DFT results

1. T′-phase La2CuO4: PBEsol+U highest LO frequency of the IR-active modes 538 cm-1
2. CaBi2SnO6 [R3]: r²SCAN (remark: signs depend on the cell's orientation) Pockels tensor component r51 (electronic part) -1.12 pm/V, Pockels tensor component r13 (electronic part) -1.06 pm/V, Pockels tensor component r33 (electronic part) -0.75 pm/V, Pockels tensor component r22 (electronic part) -0.49 pm/V, Pockels tensor component r41 (electronic part) 0.00 pm/V, Pockels tensor component r11 (electronic part) -0.25 pm/V
3. InAl2NAs2, (11-20)-oriented film, about 8 Å thick (on the ordered crystal's own axes), with P for the outermost As: HISS (remark: doubtful: the k-points may have missed a band edge, or a crossing of bands) calculated E_gap 2.02 eV
4. Y2O2(O2) [P3121]: r²SCAN electronic contribution to the dielectric constant from r2SCAN 3.89
5. Ca3Al2P4 [C2/c]: r²SCAN electron effective mass in a direction tilted 4 degrees from the c axis 0.55 m_0, me* along b 0.98 m_0, me* at 4° from the (100) plane normal 1.5 m_0
6. CsPbBr3(100) [Pm-3m]/NaBr(100) [Fm-3m]: r²SCAN+rVV10 with HSE06 band edges valence band offset Ev(CsPbBr3) − Ev(NaBr) 2.10 eV, conduction band offset Ec(CsPbBr3) − Ec(NaBr) -2.21 eV
7. Ag4CdSn [Amm2]: GGA-PBEsol magnetization M 0.00 Bohr magnetons per atom
8. MoNb [Fd-3m]: PET-OMAD-S (machine-learned potential) polycrystalline longitudinal elastic wave velocity vl 5.412 km/s, transverse acoustic velocity vT in polycrystalline form 2.489 km/s, elastic Debye temperature θD 329.4 K [measured: Nb0.5Mo0.5 (alloy, bcc, Im-3m): Debye temperature = 380 K (calorimetric)]
9. Ta6S(100) [C2/c] on top of ZrO2(110) [Pca2_1]: r²SCAN+rVV10 with HSE06 band edges (remark: this method failed a lab check: a barrier's change between two metals on one substrate) barrier height ΦBn 1.18 eV, barrier height ΦBp 4.32 eV
10. (10-10) MnFeAs surface [P-62m], 5.4 Å film: HSE density of electronic states g(E) within roughly 0.2 eV on either side of the Fermi level 0.236 states/eV per atom, spin polarization around the Fermi energy 25.15 %, highest spin moment of any atom 4.049 μ_B
11. LaIrAs [I4_1md]: r²SCAN DOS at EF 0.52 per eV per atom
12. Hf13C8N3S3 [P3m1]: r²SCAN heat of formation -1.40 eV atom⁻¹